Calculated properties

r2SCAN with HSE06 band edges predicts that C replacing O in OII-hafnia (site 4c at 0.48 0.25 0.84) has a transition level above valence band (+4/+2) of 1.89 eV, a transition level below conduction band (+4/+2) of 3.09 eV, a transition level above valence band (-1/-2) of 3.21 eV and a transition level below conduction band (-1/-2) of 1.77 eV.
HSE06 gives interstitial O in α-quartz GeO2 (P3121) (remark: further charges may be stable) a transition level above valence band (+2/0) of 1.88 eV, a transition level below conduction band (+2/0) of 3.58 eV, a transition level above valence band (0/-2) of 3.97 eV and a transition level below conduction band (0/-2) of 1.49 eV.
DD-RSH-CAM predicts that Nb on Hf's site in Hf3ZrS8 (R-3m) has a transition level above valence band (+1/0) of 1.13 eV, a transition level below conduction band (+1/0) of 0.81 eV, a transition level above valence band (0/-1) of 1.65 eV and a transition level below conduction band (0/-1) of 0.30 eV.
HSE06 gives interstitial B in amorphous La2O3 (mean over sites) (remark: this method failed its lab check; a learned potential made the glass; the carrier often lies away from the defect) a transition level above valence band (+3/+2) of 3.85 eV, a transition level below conduction band (+3/+2) of 0.91 eV, a transition level above valence band (+2/+1) of 3.95 eV and a transition level below conduction band (+2/+1) of 0.81 eV.
HSE06 predicts that interstitial Sr in SrBe3O4 (P-62c, hexagonal) (remark: further charges may be stable) has a transition level above valence band (+2/+1) of 4.24 eV, a transition level below conduction band (+2/+1) of 1.49 eV, a transition level above valence band (+1/0) of 5.19 eV and a transition level below conduction band (+1/0) of 0.54 eV.
PBE0 predicts that a complex of Cl replacing O and Zr replacing Al in sapphire (aluminum oxide) has a transition level above valence band (+2/+1) of 5.83 eV and a transition level above valence band (+1/0) of 7.02 eV.
HSE06 predicts that K replacing Ba in Ba(BF4)2 (barium tetrafluoroborate) (C2/m, monoclinic) (remark: further charges may be stable) has a transition level above valence band (0/-1) of 0.86 eV and a transition level below conduction band (0/-1) of 9.77 eV.
r2SCAN with HSE06 band edges gives interstitial O in ordered Sr0.25Ca0.75O (Pm-3m, cubic) (remark: further charges may be stable) a transition level above valence band (0/-2) of 2.89 eV and a transition level below conduction band (0/-2) of 2.14 eV.
DD-RSH-CAM gives a F vacancy in Ag2TiF6 (silver hexafluorotitanate) (P42/mnm, tetragonal) (site 4f at 0.25 0.25 0) a transition level above valence band (+1/0) of 5.35 eV, a transition level above valence band (0/-1) of 5.60 eV and a transition level below conduction band (0/-1) of 1.93 eV.
HSE06 gives a complex of Hf replacing Si and P replacing Si in β-silicon nitride (P63/m, hexagonal) (remark: some electrons of Hf_Si–P_Si(-5) may be the host's own; Hf_Si–P_Si(-5) may not be converged) a transition level above valence band (-3/-5) of 5.34 eV and a transition level below conduction band (-3/-5) of 0.43 eV.
PBE0 gives a complex of P replacing Si and a Hf vacancy in HfSiO4 (hafnium silicate) (I41/amd, tetragonal) (remark: the host may rearrange around P_Si–v_Hf(+2); the host may rearrange around P_Si–v_Hf(+1); P_Si–v_Hf can rearrange into a lower defect) a transition level above valence band (+2/+1) of 1.14 eV.
DD-RSH-CAM predicts that interstitial N in 4H-SiC (P63mc) has a transition level above valence band (+2/+1) of 0.29 eV, a transition level below conduction band (+2/+1) of 3.07 eV, a transition level above valence band (+1/0) of 1.08 eV, a transition level below conduction band (+1/0) of 2.28 eV, a transition level above valence band (0/-1) of 2.31 eV and a transition level below conduction band (0/-1) of 1.05 eV.
DD-RSH-CAM predicts that Br replacing S in RbPt2S3 (R-3m, rhombohedral) has a transition level above valence band (+1/0) of 1.41 eV, a transition level below conduction band (+1/0) of 1.18 eV, a transition level above valence band (0/-1) of 2.13 eV and a transition level below conduction band (0/-1) of 0.46 eV.
r2SCAN with HSE06 band edges gives O on F's site in BaSF (C2/m) (remark: further charges may be stable) a transition level above valence band (0/-1) of 0.96 eV and a transition level below conduction band (0/-1) of 2.69 eV.
DD-RSH-CAM predicts that a Te antisite on the Bi site in Bi2Te3 (bismuth telluride) (C2/m, monoclinic) (site 4i at 0.23 0 0.69) has a transition level above valence band (+1/0) of 0.41 eV and a transition level below conduction band (+1/0) of 0.00 eV.
r2SCAN with HSE06 band edges gives interstitial Li in Li2W2O7 (lithium ditungstate) (P-1, triclinic) a transition level above valence band (+1/0) of 4.10 eV and a transition level below conduction band (+1/0) of 1.01 eV.
r2SCAN with HSE06 band edges predicts that O vacancy in LaSb5O12 (R-3m) (site 18h at 0.13 0.87 0.72) (remark: further charges may be stable) has a transition level above valence band (+2/0) of 1.87 eV, a transition level below conduction band (+2/0) of 2.83 eV, a transition level above valence band (0/-1) of 3.88 eV, a transition level below conduction band (0/-1) of 0.82 eV, a transition level above valence band (-1/-2) of 4.46 eV and a transition level below conduction band (-1/-2) of 0.24 eV.
r2SCAN with HSE06 band edges predicts that Mg replacing Ga in ordered Ga0.25Al0.75P (P-43m, cubic) has a transition level above valence band (0/-1) of 0.12 eV and a transition level below conduction band (0/-1) of 2.19 eV.
r2SCAN with HSE06 band edges gives C on O's site in Hf2ON2 (I4/mmm) a transition level above valence band (+2/0) of 0.04 eV, a transition level below conduction band (+2/0) of 2.98 eV, a transition level above valence band (0/-1) of 2.14 eV, a transition level below conduction band (0/-1) of 0.89 eV, a transition level above valence band (-1/-2) of 2.97 eV and a transition level below conduction band (-1/-2) of 0.05 eV.
r2SCAN+rVV10 with HSE06 band edges gives Se replacing S in Nb2PS10 (P21212, orthorhombic) (site 4c at 0.17 0.11 0.6) a transition level above valence band (0/-1) of 2.22 eV and a transition level below conduction band (0/-1) of 0.13 eV.
HSE06 predicts that interstitial P in ordered InAs0.75P0.25 (Pmm2, orthorhombic) has a transition level above valence band (+1/0) of 0.64 eV and a transition level below conduction band (+1/0) of 0.00 eV.
r2SCAN with HSE06 band edges gives an In vacancy in ordered In1.5Ga0.5O3 (Ia-3, cubic) a transition level above valence band (+3/+2) of 0.13 eV, a transition level below conduction band (+3/+2) of 2.62 eV, a transition level above valence band (+2/+1) of 0.95 eV, a transition level below conduction band (+2/+1) of 1.80 eV, a transition level above valence band (+1/0) of 1.34 eV and a transition level below conduction band (+1/0) of 1.41 eV.
HSE06 gives an interstitial Ta atom in hexagonal boron nitride a transition level above valence band (+2/+1) of 1.98 eV, a transition level below conduction band (+2/+1) of 3.54 eV, a transition level below conduction band (+1/0) of 2.54 eV, a transition level above valence band (0/-1) of 4.65 eV and a transition level below conduction band (0/-1) of 0.87 eV.
DD-RSH-CAM predicts that an O vacancy in Bi2O3 (bismuth(III) oxide) (P21/c, monoclinic) (site 4e at 0.22 0.56 0.57) has a transition level above valence band (+2/0) of 2.53 eV, a transition level below conduction band (+2/0) of 1.37 eV, a transition level above valence band (0/-2) of 3.03 eV and a transition level below conduction band (0/-2) of 0.87 eV.
PBE0 gives La on Zr's site next to Ta on Hf's site in HfZrO4 (Pc) (an ordered alloy) (remark: the host may rearrange around La_Zr–Ta_Hf(+2)) a transition level above valence band (+2/+1) of 0.79 eV.
HSE06 gives an interstitial H atom in Cd2GeP4 (Pnma, orthorhombic) a transition level above valence band (+1/-1) of 1.05 eV and a transition level below conduction band (+1/-1) of 0.22 eV.
HSE06 gives interstitial H in RbTmP4O12 (P21/c) (remark: 4f levels left out) a transition level above valence band (+1/-1) of 4.47 eV and a transition level below conduction band (+1/-1) of 3.11 eV.
r2SCAN with HSE06 band edges gives a N vacancy in sodalite-type Mg4P6N12S a transition level above valence band (-1/-2) of 6.24 eV and a transition level below conduction band (-1/-2) of 0.11 eV.
r2SCAN with HSE06 band edges predicts that Dy replacing Zn in ZnSiAsP (Cc, monoclinic) (remark: 4f levels left out) has a transition level above valence band (+1/0) of 1.77 eV, a transition level below conduction band (+1/0) of 0.04 eV, a transition level above valence band (0/-1) of 1.80 eV and a transition level below conduction band (0/-1) of 0.01 eV.
r2SCAN+rVV10 with HSE06 band edges predicts that Si replacing B in K3BAs2 (C2/c, monoclinic) has a transition level above valence band (+1/0) of 0.43 eV, a transition level below conduction band (+1/0) of 1.68 eV, a transition level above valence band (0/-1) of 1.28 eV and a transition level below conduction band (0/-1) of 0.83 eV.
HSE06 gives F replacing Te in ordered Cd0.875Zn0.125Te (F-43m, cubic) (site 16e at 0.38 0.38 0.38) a transition level above valence band (+1/-1) of 1.32 eV and a transition level below conduction band (+1/-1) of 0.28 eV.
HSE06 gives O vacancy in Ca4AsPO (I4mm) (remark: further charges may be stable) a transition level above valence band (+2/+1) of 0.13 eV, a transition level below conduction band (+2/+1) of 1.90 eV, a transition level above valence band (+1/0) of 1.36 eV and a transition level below conduction band (+1/0) of 0.67 eV.